When cubic Ca1 O2 Sr1 (Fd-3m) is calculated with DFT (r2SCAN), the magnetic moment per formula unit is 0.00 μB.

When hexagonal B2 Fe8 Lu1 Sc1 (P6/mmm) is calculated with DFT (r2SCAN), the magnetic moment is 16.58 μB/formula unit.

We ran r²SCAN+rVV10 on ZnSnSbP (I212121) and found that its net magnetic moment is 0.00 μB/formula unit.

We ran optB86b-vdW on monoclinic Mn2 S6 Ta1 (C2/m) (remark: other calculations of this phase find no net moment) and found that its magnetic moment is 5.22 μB/formula unit.

We ran DFT (r2SCAN) on Cr5BS8 (F-43m) and found that its total spin moment per formula unit is 0.00 μB.

We ran DFT (r2SCAN) on MnFe7Co3Al (Pmm2) and found that its magnetic moment is 0.00 μB per formula unit.

We ran r²SCAN+rVV10 on PrCd3P3 (P63/mmc) (remark: 4f moments left out) and found that its net moment per formula unit is 0.00 μB.

When monoclinic Ba2 Sb6 Si1 (C2/c) is calculated with DFT (r2SCAN), the magnetic moment per formula unit is 0.00 μB.

We ran DFT-PBEsol on B1 CrN (remark: not the ground state) and found that its magnetic moment per formula unit is 2.34 μB.

When SrSn2Bi (R-3m) is calculated with DFT (r2SCAN), the magnetic moment per formula unit is 0.00 μB.

We ran revTPSS on BaFe2HfO6 (P4/mmm) (remark: another spin order may be lower) and found that its magnetic moment per formula unit is 2.44 μB.

When monoclinic Pd1 Se4 Sn1 (P2/c) is calculated with HSE06+D3, the net moment per formula unit is 0.00 μB.

We ran DFT (r2SCAN) on La8CoNiIr2 (Cmmm) and found that its magnetic moment is 0.00 μB/formula unit.

When monoclinic Nb1 Te8 Ti4 (C2/m) is calculated with DFT (r2SCAN) (remark: the magnetic order is undecided), the total magnetic moment is 2.97 μB per formula unit.

We ran DFT (r2SCAN) on CsCl-type HfPd and found that its magnetic moment is 0.00 μB/formula unit.

We ran HSE06+D3 on rhombohedral F2 O2 U1 (R-3m) and found that its magnetic moment is 0.00 μB per formula unit.